r²SCAN with HSE06 band edges gives interstitial U in potassium monouranate (K2UO4) [I4/mmm] (at the chemical potential limit most favorable to the defect) (remark: further charges may be stable) a charge-state +1 formation energy (EF at the VB maximum) of 1.47 eV.